{"formula": "NiCuSbSe₃", "sg": "P2₁2₁2₁, No. 19", "xc": "r²SCAN", "electrons per atom (filled shells, Cu 3d)": 9.7, "band centre from the valence band top (filled shells, Cu 3d) [eV]": -2.17, "electrons per atom (filled shells, Ni 3d)": 8.8, "band centre from the valence band top (filled shells, Ni 3d) [eV]": -1.65, "electrons per atom (filled shells, Sb 5s)": 1.9, "band centre from the valence band top (filled shells, Sb 5s) [eV]": -8.85}